When O₉Pb₂V₃ (P1) is calculated with r2SCAN+U shifted to the HSE06 gap, the refractive index at long wavelengths is 2.21, the electronic permittivity is 4.88, the refractive index at 589 nm is 2.28, the birefringence at long wavelengths is 0.045, the birefringence at 589 nm is 0.051 and the Abbe number is 23. When Pd8Cu2Bi (C2/m) is calculated with r²SCAN (remark: metallic, and in good metals electrons carry most of the heat), the bulk over shear modulus is 3.94, the longitudinal sound speed is 4.29 km/s, the transverse sound speed is 1.87 km/s, the mean sound speed is 2.11 km/s, the Debye temperature is 254 K and the minimum lattice thermal conductivity is 0.73 W/(m K). We ran r2SCANh on Br₂Mg (P3̄m1) and found that its formation energy is -1.75 eV per atom. When it is measured, the formation enthalpy is -519 kJ/mol (298 K). We ran r²SCAN on BCoFe (Fmmm) and found that its mean Bader basin volume (Fe) is 9.3 Å³, its mean Bader basin volume (Co) is 9.7 Å³ and its mean Bader basin volume (B) is 7.5 Å³. When C₂GaMo₄Si (P6̄m2) is calculated with PET-MAD-S 1.6 (machine-learned potential), the lowest optical phonon at the zone centre (negative if imaginary) is 72.98 cm⁻¹. When Cu₂MnSiTe₄ (I4̄2m) is calculated with r2SCAN+rVV10, the hole mass (in the ab plane) is 0.78 m_e and the hole mass (along c) is 0.71 m_e. When Cu₂In₂S₆Si (Cc) is calculated with r²SCAN, the elastic constant (C11) is 93.1 GPa, the elastic constant (C12) is 26.3 GPa, the elastic constant (C13) is 30.1 GPa, the elastic constant (C22) is 85.4 GPa, the elastic constant (C23) is 26.2 GPa and the elastic constant (C33) is 89.4 GPa. When Ba₂Cu₃NaS₅ (C2/m) is calculated with r²SCAN, the field gradient Vzz (Na) is -0.067 ×10²¹ V/m², the field gradient's asymmetry (Na) is 0.66, the quadrupole coupling size (Na) is 0.168 MHz and the highest NQR line (Na) is 0.090 MHz. When Al₂HfPd (P4/mmm) is calculated with r²SCAN, the reflectance (450 nm) is 49 %, the reflectance (550 nm) is 52 %, the reflectance (633 nm) is 57 % and the reflectance (650 nm) is 58 %. We ran GGA-PBEsol on Br₂ClFrMn (Cmcm) (remark: not the ground state) and found that its formation energy is -1.36 eV per atom. When Nd3InB24 (Im-3m) is calculated with r²SCAN, the shear modulus is 112 GPa and the Young's modulus is 276 GPa. We ran r²SCAN on Ge₂PtY (Cmcm) and found that its interband ε2 (0.5 eV) is 50, its interband ε2 (0.75 eV) is 46, its interband ε2 (1 eV) is 39, its interband ε2 (1.25 eV) is 26, its interband ε2 (1.5 eV) is 19 and its interband ε2 (2 eV) is 15.